[optB88-vdW] Ga3Hg3I3SeTe2 (space group P31m, trigonal): unit cell volume (12 atoms) = 395.8 Å³
[vdW-DF-cx] pilsenite (Bi4Te3) (space group R-3m, rhombohedral): unit-cell volume (hexagonal axes) = 708.3 Å³, number of formula units Z = 3, volume per atom = 33.73 Å³
[DFT (LDA)] GaInTe3 (space group Cmc21, orthorhombic): cell volume = 618.2 Å³, number of atoms in the cell = 20
[DFT-HSE06] BeSO4 (space group Cc): unit cell volume (24 atoms) = 291.8 Å³
[DFT-r2SCAN] As3Ca3Mo (space group R-3, rhombohedral): cell volume (hexagonal axes, 42 atoms) = 1154 Å³
[DFT-r2SCAN] Nb2TaW3 (space group P2/m, monoclinic): cell volume (6 atoms) = 101.1 Å³
[MACE-MPA-0 (machine-learned potential)] LaTm (space group P-6m2, hexagonal): conventional cell volume = 67.69 Å³, number of atoms in the cell = 2
[DFT-r2SCAN] Fe3MnO12Y4 (space group Pc, monoclinic): unit cell volume (Z = 2) = 448.4 Å³
[DFT-r2SCAN] Ir3NiYZn (space group P-6m2, hexagonal): cell volume (Z = 1) = 96.96 Å³
[DFT-r2SCAN] Ag2Al (space group C2/c): unit cell volume = 197.5 Å³, number of formula units Z = 4
[r2SCAN+rVV10] Cs2PdRb6 (space group P-3m1, trigonal): unit cell volume = 720.7 Å³, number of formula units Z = 1, volume per atom = 80.08 Å³
[r2SCAN+rVV10] AlGaMgSe2Te2 (space group C2, monoclinic): unit-cell volume (Z = 2) = 400.8 Å³